Sc2TeO6 (space group P42/mnm), Mn replacing Sc (Mn(Sc)) by DD-RSH-CAM (remark: further charges may be stable) -> donor level (+/0) above E_v 1.19 eV, donor level (+/0) below E_c 4.76 eV, acceptor level (0/−) above E_v 2.60 eV, acceptor level (0/−) below E_c 3.36 eV, transition level (−/4−) above E_v 5.36 eV, transition level (−/4−) below E_c 0.59 eV
CuInSiS4 (space group I-4), Cu antisite on the In site (Cu(In)) by HSE (remark: further charges may be stable) -> acceptor level (0/−) above E_v 0.53 eV, acceptor level (0/−) below E_c 2.19 eV, double acceptor level (−/2−) above E_v 1.58 eV, double acceptor level (−/2−) below E_c 1.14 eV
KZn2(BO3)Cl2 (space group R32), Cl vacancy by r²SCAN with HSE06 band edges -> donor level (+/0) above E_v 3.96 eV, donor level (+/0) below E_c 1.63 eV, acceptor level (0/−) above E_v 4.60 eV, acceptor level (0/−) below E_c 0.99 eV
NaTa3O8 (space group Ibam), Ta vacancy (V(Ta)), 8j site at (0.24, 0.26, 0) by HSE (remark: further charges may be stable) -> triple donor level (3+/2+) above E_v 0.76 eV, triple donor level (3+/2+) below E_c 3.47 eV, double donor level (2+/+) above E_v 1.37 eV, double donor level (2+/+) below E_c 2.86 eV, transition level (+/−) above E_v 1.81 eV, transition level (+/−) below E_c 2.42 eV
ZnInAlO4 (space group Cmcm), N replacing O (N(O)), Wyckoff position 8g (0.24, 0.51, 0.25) by r²SCAN with HSE06 band edges -> acceptor level (0/−) above E_v 1.47 eV, acceptor level (0/−) below E_c 1.86 eV
4H-SiC (space group P63mc), H–As complex (H(i)–As(Si)) by HSE -> transition level (2+/0) above E_v 1.37 eV, transition level (2+/0) below E_c 1.77 eV
chalcopyrite-type BeSiP2, P vacancy (V(P)) by HSE -> donor level (+/0) above E_v 1.10 eV, donor level (+/0) below E_c 0.77 eV, acceptor level (0/−) above E_v 1.74 eV, acceptor level (0/−) below E_c 0.13 eV
alpha-NaFeO2-type SrHfN2, native Sr interstitial (Sr(i)) by HSE (remark: further charges may be stable) -> double donor level (2+/+) above E_v 1.19 eV, double donor level (2+/+) below E_c 0.00 eV, donor level (+/0) above E_v 1.19 eV, donor level (+/0) below E_c 0.00 eV
CaZn2Sb2 (space group P-3m1), Co replacing Zn (Co(Zn)) by HSE -> acceptor level (0/−) above E_v 0.14 eV, acceptor level (0/−) below E_c 0.36 eV
CdZn2S3 (space group Cc), Al replacing Zn (Al(Zn)), crystallographic site 4a located at 0.0, 0.42, 0.0 by DD-RSH-CAM -> donor level (+/0) above E_v 3.43 eV, donor level (+/0) below E_c 0.03 eV
MgZn3Se4 (space group I-42m), Se antisite on the Zn site (Se(Zn)), site multiplicity 2, Wyckoff letter b, coordinates 0, 0, 0.5 by HSE -> double acceptor level (−/2−) above E_v 2.02 eV, double acceptor level (−/2−) below E_c 0.66 eV
Y2Se3 (space group Fddd), N replacing Se (N(Se)), Wyckoff site 32h, x = 0.12, y = 0.37, z = 0.21 by HSE (remark: further charges may be stable) -> transition level (+/−) above E_v 0.12 eV, transition level (+/−) below E_c 1.96 eV
moskvinite-(Y) (KNa2YSi6O15), Al replacing Si (Al(Si)), 16j site at (0.17, 0.15, 0.47) by DD-RSH-CAM -> acceptor level (0/−) above E_v 3.87 eV, acceptor level (0/−) below E_c 5.72 eV
M-YNbO4, N replacing O (N(O)), crystallographic site 8f, atomic coordinates (0.25, 0.47, 0.2) by r²SCAN with HSE06 band edges -> triple donor level (3+/2+) above E_v 1.08 eV, triple donor level (3+/2+) below E_c 4.16 eV
1T-PtS2 (space group P-3m1), F replacing S (F(S)) by r²SCAN+rVV10 with HSE06 band edges -> donor level (+/0) above E_v 0.46 eV, donor level (+/0) below E_c 0.76 eV
Mg4ZnSe5 (space group R3m), vanadium replacing Mg, crystallographic site 3a located at 0, 0, 0.4 by r²SCAN+rVV10 with HSE06 band edges -> double donor level (2+/+) above E_v 0.04 eV, double donor level (2+/+) below E_c 3.01 eV, donor level (+/0) above E_v 1.82 eV, donor level (+/0) below E_c 1.23 eV
sodalite-type Mg4P6N12S, native Mg interstitial (Mg(i)) by HSE (remark: further charges may be stable) -> double donor level (2+/+) above E_v 4.57 eV, double donor level (2+/+) below E_c 1.79 eV, donor level (+/0) above E_v 4.90 eV, donor level (+/0) below E_c 1.45 eV
BaCu6Ge2S8 (space group Pbcm), Ge on Cu's site, site 8e at 0.44 0.59 0.55 by r²SCAN with HSE06 band edges -> donor level (+/0) above E_v 1.04 eV, donor level (+/0) below E_c 1.04 eV, acceptor level (0/−) above E_v 1.47 eV, acceptor level (0/−) below E_c 0.62 eV
MgGa2GeN4 (space group I-42m), Mg vacancy (V(Mg)) by DD-RSH-CAM -> double acceptor level (−/2−) above E_v 2.42 eV, double acceptor level (−/2−) below E_c 1.53 eV
Sr2RhSbO6 (space group P21/c), Rh antisite on the Sb site (Rh(Sb)) by HSE (remark: further charges may be stable) -> acceptor level (0/−) above E_v 0.50 eV, acceptor level (0/−) below E_c 1.53 eV, double acceptor level (−/2−) above E_v 1.37 eV, double acceptor level (−/2−) below E_c 0.66 eV
Mg3HgTe4 (space group P-43m), F replacing Te (F(Te)) by HSE -> transition level (+/−) above E_v 1.49 eV, transition level (+/−) below E_c 0.49 eV
magnesite (MgCO3) (space group R-3c), interstitial Cu by HSE -> double donor level (2+/+) above E_v 1.12 eV, double donor level (2+/+) below E_c 6.05 eV, donor level (+/0) above E_v 5.49 eV, donor level (+/0) below E_c 1.67 eV, acceptor level (0/−) above E_v 5.84 eV, acceptor level (0/−) below E_c 1.33 eV
Ba2Mg3F10 (space group C2/m), O replacing F (O(F)), 4i site at (0.37, 0, 0.26) by r²SCAN with HSE06 band edges -> donor level (+/0) above E_v 1.91 eV, donor level (+/0) below E_c 7.58 eV, acceptor level (0/−) above E_v 4.38 eV, acceptor level (0/−) below E_c 5.10 eV
bixbyite In2O3 (space group Ia-3), F–Hf complex (F(i)–Hf(In)) by r²SCAN (remark: Hf_In–F_i can rearrange into a lower defect) -> donor level (+/0) above E_v 0.06 eV
wurtzite InAs (space group P63mc), interstitial As by r²SCAN+rVV10 with HSE06 band edges -> donor level (+/0) above E_v 0.36 eV, donor level (+/0) below E_c 0.10 eV
hafnon (HfSiO4), N–Al complex (N(O)–Al(Si)) by HSE -> double acceptor level (−/2−) above E_v 3.37 eV, double acceptor level (−/2−) below E_c 3.87 eV
SrTiO3 (space group P4mm), Ti antisite on the Sr site (Ti(Sr)) by r²SCAN with HSE06 band edges (remark: further charges may be stable; By its imaginary polar vibration the perfect crystal would distort at 0 K, and these numbers are for the undistorted form) -> double donor level (2+/+) above E_v 2.60 eV
CuHg2AlS4 (space group I-4), N replacing S (N(S)) by HSE -> acceptor level (0/−) above E_v 0.36 eV, acceptor level (0/−) below E_c 0.97 eV
strontianite (SrCO3) (space group Pnma), Li on Sr's site by r²SCAN with HSE06 band edges (remark: further charges may be stable) -> acceptor level (0/−) above E_v 1.85 eV, acceptor level (0/−) below E_c 4.59 eV
amorphous Si2N2O, Ge on Si's site, mean over sites by HSE (remark: this method failed its lab check in oxides; a learned potential made the glass) -> acceptor level (0/−) above E_v 3.92 eV, acceptor level (0/−) below E_c 0.77 eV, double acceptor level (−/2−) above E_v 2.91 eV, double acceptor level (−/2−) below E_c 1.78 eV, transition level (0/2−) above E_v 3.41 eV, transition level (0/2−) below E_c 1.27 eV
AlN, Sn replacing Al (Sn(Al)) by r²SCAN with HSE06 band edges -> transition level (+/−) above E_v 4.58 eV, transition level (+/−) below E_c 1.02 eV
MoSeS (space group P-6m2), S on Mo's site, site 1d at 1/3 2/3 0.5 by HSE -> donor level (+/0) above E_v 0.33 eV, donor level (+/0) below E_c 0.66 eV, acceptor level (0/−) above E_v 0.97 eV, acceptor level (0/−) below E_c 0.02 eV